Calculated properties

With DFT-PBEsol, we obtain for alpha-WB in I41/amd a volume of the unit cell of 164.5 Å³ and a number of formula units Z of 8. With SevenNet-0 (machine-learned potential), we obtain for HfRb2I2Cl4 in I4/mmm a volume of the unit cell of 672.6 Å³ and a number of formula units Z of 2. Calculations on GeSn8C in R3m with PET-OMat-S (machine-learned potential) yield a volume of the unit cell (hexagonal axes) of 938.2 Å³ and a number of atoms in the cell of 30. With hybrid DFT (HSE06), we obtain for Zn2Ca6N in Fm-3m a volume of the unit cell (Z = 4) of 1014 Å³. Calculations on BaB8C2N6 in Pnnm with DFT (r2SCAN) yield a volume of the unit cell of 468.5 Å³ and a number of atoms in the cell of 34. With DFT (r2SCAN), we obtain for PbRh3Ge2 in P-62m a volume of the unit cell of 105.5 Å³, a number of atoms in the cell of 6 and a volume per atom of 17.58 Å³. With DFT-PBE, we obtain for Pt7Ca3B2 in R-3m a volume of the unit cell (hexagonal axes, 36 atoms) of 606.2 Å³. Calculations on ZnAl in Pmma with CHGNet 0.3.0 (machine-learned potential) yield a volume of the unit cell of 63.19 Å³ and a number of atoms in the cell of 4. With r2SCAN+rVV10, we obtain for OsIrSbTeSeS in Pca21 a volume of the unit cell of 459.8 Å³ and a number of atoms in the cell of 24. With r2SCAN+U+rVV10, we obtain for MnNaO2 in P21/m a volume of the unit cell of 173.1 Å³, a number of atoms in the cell of 16 and a volume per atom of 10.82 Å³. Calculations on diamond-cubic Ge in Fd-3m with DFT (r2SCAN) yield a volume of the unit cell (8 atoms) of 182.7 Å³. Calculations on AlNaSe2 in I4/mcm with r2SCAN+D3(BJ)-ATM yield a volume of the unit cell of 360.9 Å³ and a number of atoms in the cell of 16. With r2SCAN+rVV10, we obtain for spinel CdY2Se4 a volume of the unit cell of 1594 Å³, a number of atoms in the cell of 56 and a volume per atom of 28.46 Å³. Calculations on Zn4GeSiO8 in P3m1 with DFT-PBEsol yield a volume of the unit cell (14 atoms) of 153.1 Å³. Calculations on Ca3RuCu2 in P63/mcm with DFT (r2SCAN) yield a volume of the unit cell (12 atoms) of 291.4 Å³. With DFT (LDA), we obtain for VPBr in P-6m2 a volume of the unit cell of 102.2 Å³ and a number of formula units Z of 2.